{"formula": "ZrS", "sg": "P6₃mc", "xc": "MS0", "energy relative to the P4/nmm structure [meV/atom]": 367.9}
{"formula": "Lu₃BiSn₄O₁₄", "sg": "R-3m", "xc": "r2SCAN with spin–orbit coupling", "r2SCAN gap with the coupling [eV]": 3.54}
{"formula": "BMgZrOx glass (B:Mg:Zr = 53:27:20)", "xc": "r2SCAN", "remark": "a learned potential made the glass", "static dielectric constant": 8.845}
{"formula": "Mg₂OS", "sg": "Pmmn", "xc": "r2SCAN", "formation energy [eV per atom]": -2.26}
{"formula": "Ge2SeS3", "sg": "Cm", "xc": "r2SCAN and r2SCAN+rVV10", "remark": "signs depend on the cell's orientation", "electrons' part of the Pockels coefficient (r11) [pm/V]": -0.49, "electrons' part of the Pockels coefficient (r23) [pm/V]": -0.27, "electrons' part of the Pockels coefficient (r33) [pm/V]": -0.06, "electrons' part of the Pockels coefficient (r42) [pm/V]": -0.40, "electrons' part of the Pockels coefficient (r53) [pm/V]": -0.21, "electrons' part of the Pockels coefficient (r51) [pm/V]": -0.06}
{"formula": "Mg2PtO4", "sg": "P4322", "case": "(110) surface", "xc": "r2SCAN+rVV10", "surface energy [J/m²]": 1.67}
{"formula": "In₂AlTeSe₂", "sg": "Cm", "xc": "LDA", "electron effective mass [electron masses]": 0.12}
{"formula": "InAlS₃", "sg": "P6₁", "xc": "r2SCAN", "volume [Å³ per atom]": 23.8}